First-principles data

[a hydrogen-like model (on r2SCAN's band mass)] TlInO2 (R-3m), Cd on In's site (remark: a hydrogen-like estimate): dopant acceptor level above the valence-band top = 0.00 eV, defect's deepest level, from the nearer band edge = 0.00 eV
[r2SCAN+U shifted to the HSE06 gap] cubic Mn₃Cr₂Si₃O₁₂ (Ia3̄d): onset of direct absorption at 10 per μm = 5.78 eV, direct absorption at 589 nm = 0.00 per μm, efficiency of an ideal solar cell 0.5 μm thick by direct absorption = 0.0 %
[r2SCAN] tetragonal Y₂ScPt₃Si₄ (P4̄m2) (remark: metallic, and in good metals electrons carry most of the heat): bulk over shear modulus = 2.70, longitudinal sound speed = 4.98 km/s, transverse sound speed = 2.48 km/s, mean sound speed = 2.78 km/s, Debye temperature = 316 K, minimum lattice thermal conductivity = 0.80 W/(m K)
[PBEsol] rhombohedral BaMg₂Bi₂O₈ (R3̄): shear modulus (Hill average) = 26.15 GPa, Young's modulus (Hill average) = 67.17 GPa, elastic constant C11 = 128.2 GPa, elastic constant C12 = 61.12 GPa, elastic constant C13 = 30.30 GPa
[r2SCAN+rVV10] cubic C₈H₂₄Cl₆N₂Re (Fm3̄m): energy above hull = 100 meV/atom, cohesive energy = 3.86 eV/atom, density = 1.71 g/cm³, formation energy with spin-orbit coupling = -0.361 eV/atom
[r2SCAN+rVV10] tetragonal TlAg₂InTe₄ (I4̄): field gradient Vzz (Tl) = -0.87 ×10²¹ V/m², field gradient's asymmetry (Tl) = 0.00, field gradient Vzz (In) = 0.29 ×10²¹ V/m², field gradient's asymmetry (In) = 0.00, quadrupole coupling size (In) = 5.38 MHz, highest NQR line (In) = 0.897 MHz
[r2SCAN+rVV10, against HSE06's band edges] trigonal Mg₅Sn₂Se₃I₈ (P3̄m1), Hᵢ: formation energy of interstitial H⁺ at the valence-band top = 1.42 eV
[SOGGA] monoclinic Cu₂Fe₂TeO₆ (C2/m): net moment = 0.73 μB per atom
[HSE06] Rb2TlKH4 (Cmmm): energy of formation = -0.02 eV per atom
[r2SCAN with HSE06 band edges] rhombohedral Na₃Ag₃W₂O₆F₆ (R3̄), Nb_W (remark: further charges may be stable): zero phonon line (electron capture at charge 0) = 2.69 eV, relaxation energy (electron capture at charge 0) = 0.68 eV, mean phonon energy (electron capture at charge 0) = 66 meV, classical barrier to nonradiative capture (electron capture at charge 0) = 1.47 eV, emission peak if radiative (electron capture at charge 0) = 2.01 eV, emission width at 300 K (electron capture at charge 0) = 0.54 eV
[r2SCAN+rVV10] trigonal CsKNbCl₆ (P3̄1c): energy of formation = -1.92 eV per atom
[RPA+ on r2SCAN's orbitals] rutile TiO₂, vacancy-mediated lanthanum diffusion on the titanium sublattice, q = -5 (remark: The guest and the vacancy have formal charges of one sign, so they may repel, and be kept together only by the definition; this method missed its lab check): migration barrier (in all three dimensions) = 2.22 eV
[r2SCAN] HfFeBC (P4/nmm) (remark: metallic, and in good metals electrons carry most of the heat): bulk over shear modulus = 1.73, longitudinal sound speed = 6.36 km/s, transverse sound speed = 3.63 km/s, mean sound speed = 4.04 km/s, Debye temperature = 548 K, minimum lattice thermal conductivity = 1.6 W/(m K)
[HSE06] Hf₃Pt₂PdZnIn₂, (010) thin film, thickness ≈ 13 Å, indexed as {10-10} in the underlying hexagonal cell: computed band gap = 0.00 eV
[r2SCAN] Nb3C2 (Fddd): unscreened plasma energy of free electrons = 2.82 eV, least unscreened plasma energy over polarisations = 2.31 eV, lowest plasmon = 22.64 eV, sunlight absorbed by an opaque piece = 45 %, daylight through a 10 nm film = 21 %, width of hyperbolic range = 0.00 eV
[r2SCAN+SOC] hexagonal Y₂FeAl₃ (P6₃/mmc): orbital moments (spins along a, Y) = 0.000 μB
[HSE06] monoclinic Cu₂Mg₁₁O₁₃ (C2/m): computed least direct gap = 3.66 eV
[r2SCAN] tetragonal Sr₃Ag₂Sc₂O₅S₂ (I4/mmm): nearest neighbours (Sc–O) = 1.97 Å, nearest neighbours (Sr–O) = 2.54 Å, nearest neighbours (Ag–S) = 2.68 Å
[r2SCAN] trigonal Mg₂ZnO₃ (P3̄m1): density = 4.75 g/cm³, energy above competing phases = 34 meV/atom, cohesive energy = 4.73 eV/atom
[r2SCAN] rhombohedral Ba₉Sc₂Si₆O₂₄ (R3̄): shear modulus = 52 GPa, Young's modulus = 132 GPa
[r2SCAN shifted to the HSE06 gap] MgTi2O5 (P21): onset of direct absorption at 1 per μm = 4.71 eV, computed onset above band gap = 0.09 eV, onset of direct absorption at 10 per μm = 4.98 eV, direct absorption at 589 nm = 0.00 per μm, efficiency of an ideal solar cell 0.5 μm thick by direct absorption = 0.0 %
[r2SCAN+rVV10] triclinic C₁₆H₁₃FN₂O₂ (P1̄): mean Bader charge (C) = 0.26 e, mean Bader charge (H) = 0.13 e, mean Bader charge (O) = -1.20 e, mean Bader charge (N) = -1.34 e, mean Bader charge (F) = -0.69 e
[r2SCAN] tetragonal SrCoIn₅ (P4/mmm): elastic constant (C11) = 96.6 GPa, elastic constant (C12) = 25.9 GPa, elastic constant (C13) = 31.5 GPa, elastic constant (C33) = 92.9 GPa, elastic constant (C44) = 30.0 GPa, elastic constant (C66) = 39.1 GPa
[r2SCAN] orthorhombic HfP₂O₇ (Pnnm): mean electron mass = 0.86 electron masses
[r2SCAN+D3(BJ)-ATM] L10 PdCd: resistivity times mean free path, ρλ (in the basal plane) = 14.50 10⁻¹⁶ Ω m², resistivity times mean free path, ρλ (along c) = 8.348 10⁻¹⁶ Ω m²
[r2SCAN+U] CoSi(BO3)2 (R-3): highest phonon frequency = 1426 cm-1, highest longitudinal phonon frequency at gamma = 1426 cm-1, mean phonon frequency = 603 cm-1, Debye temperature of the mean phonon frequency = 1156 K, widest phonon gap = 249 cm-1, zero point energy = 112.1 meV/atom
[r2SCAN] tetragonal SrCu₉Sn₄ (I4/mcm), (110) slab, outermost layer Sn, subsurface Cu: work function = 4.55 eV
[HSE06+SOC] SrZrN2 (R-3m): undoped conductivity over relaxation time (a, 600 K) = 0.00011 ×10¹⁸ per Ω m s, undoped conductivity over relaxation time (a, 900 K) = 0.0087 ×10¹⁸ per Ω m s, undoped conductivity over relaxation time (c, 600 K) = 8.7e-05 ×10¹⁸ per Ω m s, undoped conductivity over relaxation time (c, 900 K) = 0.0073 ×10¹⁸ per Ω m s
[r2SCAN] ScHfCoRu (F-43m): states at the Fermi level = 0.29 per eV per atom
[r2SCAN+rVV10] Mo₂S₂SeTe, 2D sheet, biaxial in-plane strain ε = +2.4%: hole mass (harmonic mean over directions) = 2.751 m_e
[r2SCAN] monoclinic Ag₂HgSiSe₂S₂ (C2): energy above hull = 37 meV/atom, cohesive energy = 3.10 eV/atom, density = 5.79 g/cm³, formation energy with spin-orbit coupling = -0.367 eV/atom
[r2SCAN+rVV10] monoclinic C₃₂H₂₀Co₂N₂O₈ (C2/m): bulk over shear modulus = 2.53, longitudinal sound speed = 4.13 km/s, transverse sound speed = 2.10 km/s, mean sound speed = 2.35 km/s, Debye temperature = 326 K, minimum lattice thermal conductivity = 1.0 W/(m K)